DFT results

We ran r²SCAN+rVV10 on CsHgPuS3 (Cmcm) and found that its E_hull is 0.0 meV per atom, its energy of cohesion is 3.82 eV atom⁻¹, its mass density is 6.45 g cm⁻³ and its formation energy E_f calculated with spin–orbit coupling (SOC) is -1.400 eV atom⁻¹. We ran r²SCAN+rVV10 on Li2ScInCl6 (R-3) and found that its E_hull is 24 meV per atom, its energy of cohesion is 3.83 eV atom⁻¹ and its mass density is 2.49 g cm⁻³. When RbCuInF6 (Imma) is calculated with DFT (r2SCAN), the E_hull is 37 meV per atom, the energy of cohesion is 3.91 eV atom⁻¹ and the mass density is 4.12 g cm⁻³. Experiment gives BaMn8O16 (hollandite, C2/m) a density of 4.95 g/cm³. We ran r²SCAN+U on BaMn8O16 (P2/c) and found that its E_hull is 0.0 meV per atom and its mass density is 4.93 g cm⁻³.